First-principles data

crystal	space group	system	method	remark	result
Dy6ZnTiO12	No. 8	gap: HSE06, wavelength: 589, thickness: 500	r²SCAN	4f levels left out	theoretical Kane energy of the transition across the least direct gap 0.00 eV
TiV2O4	Fd-3m	-	r²SCAN+U	-	theoretical Kane energy of the transition across the least direct gap 0.01 eV; theoretical height of the onset of absorption above the band gap 0.12 eV; birefringence at 589 nm 0.686; refractive index at 589 nm 3.42
Rb2CuZnSiAs3	No. 6	-	r²SCAN	-	theoretical Kane energy of the transition across the least direct gap 0.00 eV
Rb2Sb4S7	No. 2	-	r²SCAN	-	theoretical Kane energy of the transition across the least direct gap 0.01 eV